| Formula | Space group | System | Functional | Remark | Result | measured |
|---|---|---|---|---|---|---|
| moganite (SiO2) | C2/c | element: O | r2SCAN, harmonic, at constant volume | - | C_V(298 K) from r2SCAN harmonic phonons 43.8 J/(mol K) | SiO2 (α): heat capacity = 44.43 J/(mol K) (298 K) |
| C₄H₆CoO₆ | P2₁/c, #14 | - | r2SCAN+U+rVV10 | - | isochoric molar heat capacity at 50 K 34 J/(mol K); isochoric molar heat capacity at 100 K 83 J/(mol K); isochoric molar heat capacity at 200 K 143 J/(mol K); isochoric molar heat capacity at 298 K 187 J/(mol K); isochoric molar heat capacity at 600 K 282 J/(mol K); isochoric molar heat capacity at 1000 K 343 J/(mol K) | - |
| amorphous Si₀.₆₆Al₀.₁₂P₀.₁₂Y₀.₁O₁.₉₅ | - | - | r2SCAN+rVV10 | a learned potential made the glass | vibrational contribution to the entropy at room temperature 1.78 k_B per atom; vibrational zero-point energy 100 meV/atom | - |
| Ca₃Ga₃As₄ | P2/m, #10 | - | PET-MAD, harmonic, on a structure that the potential relaxed and DFT didn't | - | edge ratio ν_high/ν_low of the lowest-lying vibrational band gap predicted by an ML potential (1 for a gapless spectrum) 1; vibrational zero-point energy calculated with a machine learning force field 29.1 meV/atom; vibrational entropy at 298 K by a learned potential 348 J/(mol K) | - |